Calculated properties

We ran r2SCAN+U+rVV10 on NiSO₃·6H₂O [R3, #146] and found that its N_v at 300 K is 1.1e+21 cm^-3, its VB1–VB2 splitting in the spin channel of the VBM is 0.62 eV and its E_VBM − E_VBM(opposite spin) is 0.01 eV.
When TlCoCrF₆ [Cm, #8] is calculated with r2SCAN+U, the N_v at 300 K is 1.1e+21 cm^-3, the VB1–VB2 splitting in the spin channel of the VBM is 0.01 eV and the E_VBM − E_VBM(opposite spin) is 0.64 eV.
We ran r2SCAN+U on CaTi₄O₈ [C2/m, #12] and found that its N_v at 300 K is 2.8e+20 cm^-3 and its VB1–VB2 splitting in the spin channel of the VBM is 0.04 eV.
We ran DFT (r2SCAN) on Rb₃NpTi₂O₈ [P3̄m1, #164] and found that its N_v at 300 K is 1.2e+20 cm^-3, its VB1–VB2 splitting in the spin channel of the VBM is 0.62 eV and its E_VBM − E_VBM(opposite spin) is 1.65 eV.
We ran DFT (r2SCAN) on ordered K₁.₅Na₀.₅PuO₃ [C2/c, #15] and found that its N_v at 300 K is 3.5e+20 cm^-3, its VB1–VB2 splitting in the spin channel of the VBM is 0.00 eV and its E_VBM − E_VBM(opposite spin) is 2.21 eV.
We ran r2SCAN+U on Ni₂V₄O₉ [Cc, #9] and found that its N_v at 300 K is 6.7e+20 cm^-3, its VB1–VB2 splitting in the spin channel of the VBM is 0.00 eV and its E_VBM − E_VBM(opposite spin) is 1.41 eV.
When CuCoCrO₄ [P4₁22, #91] is calculated with r2SCAN+U, the N_v at 300 K is 6.6e+20 cm^-3, the VB1–VB2 splitting in the spin channel of the VBM is 0.00 eV and the E_VBM − E_VBM(opposite spin) is 0.60 eV.
When In₂VO₅ [Pna2₁, #33] is calculated with r2SCAN+U, the N_v at 300 K is 2.3e+20 cm^-3, the VB1–VB2 splitting in the spin channel of the VBM is 0.00 eV and the E_VBM − E_VBM(opposite spin) is 1.86 eV.
We ran r2SCAN+U+rVV10 on Mn₃FeO₈ [R3̄m, #166] and found that its N_v at 300 K is 1.1e+20 cm^-3, its VB1–VB2 splitting in the spin channel of the VBM is 0.37 eV and its E_VBM − E_VBM(opposite spin) is 0.24 eV.
When Y₃MoO₇ [C222₁, #20] is calculated with r2SCAN+U, the N_v at 300 K is 1.3e+20 cm^-3, the VB1–VB2 splitting in the spin channel of the VBM is 0.13 eV and the E_VBM − E_VBM(opposite spin) is 1.14 eV.
When Eu₃BiO₇ [P1̄, #2] is calculated with DFT (r2SCAN), the N_v at 300 K is 2.6e+20 cm^-3, the VB1–VB2 splitting in the spin channel of the VBM is 0.01 eV and the E_VBM − E_VBM(opposite spin) is 1.14 eV.
We ran r2SCAN+U on Na3MnCl6 [P21/c] and found that its N_v at 300 K is 5.3e+20 cm^-3, its VB1–VB2 splitting in the spin channel of the VBM is 0.00 eV and its E_VBM − E_VBM(opposite spin) is 0.51 eV.
We ran r2SCAN+U+rVV10 on Cs₆VCl₈ [Fm3̄m, #225] and found that its N_v at 300 K is 1.5e+21 cm^-3, its VB1–VB2 splitting in the spin channel of the VBM is 0.00 eV and its E_VBM − E_VBM(opposite spin) is 2.32 eV.
When Tl₂HgNpBr₆ [R3, #146] is calculated with r2SCAN+rVV10, the N_v at 300 K is 5.1e+19 cm^-3, the VB1–VB2 splitting in the spin channel of the VBM is 0.27 eV and the E_VBM − E_VBM(opposite spin) is 0.20 eV.
When TlGdBeF₆ [P2₁/m, #11] is calculated with DFT (r2SCAN), the N_v at 300 K is 3.5e+20 cm^-3, the VB1–VB2 splitting in the spin channel of the VBM is 0.00 eV and the E_VBM − E_VBM(opposite spin) is 0.05 eV.
We ran r2SCAN+U on YMnGaO₅ [Pbam, #55] and found that its N_v at 300 K is 3.1e+20 cm^-3, its VB1–VB2 splitting in the spin channel of the VBM is 0.00 eV and its E_VBM − E_VBM(opposite spin) is 0.06 eV.